DFT results

| crystal | space group | functional | result |
|---|---|---|---|
| rhombohedral RbLi₆NbO₆ | R3̄m | r²SCAN | cell volume V (hexagonal axes, 42 atoms) 425.9 Å³ |
| MoFePtNi | P4mm | PET-OMat-S (machine-learned potential) | unit cell volume 54.09 Å³; number of formula units Z 1 |
| tetragonal PaGeSe | I4/mmm | r²SCAN+rVV10 | cell volume V (Z = 4) 261.4 Å³; volume per atom 21.78 Å³ |
| tetragonal CaY₂Pd₂ | P4/mbm | r²SCAN | cell volume V (Z = 2) 243.7 Å³ |
| orthorhombic TiIrCu | Cmcm | PET-OMAD-S (machine-learned potential) | cell volume 164.4 Å³; number of formula units Z 4 |
| rock-salt VN | Fm3̄m | GGA-PBE | conventional cell volume (Z = 4) 70.51 Å³ |
| gray tin (Sn) | - | MS2 | cell volume V (8 atoms) 277.6 Å³ |
| cubic Zr₂RuRh | Fm3̄m | r²SCAN | cell volume (16 atoms) 279.4 Å³; volume per atom 17.47 Å³ |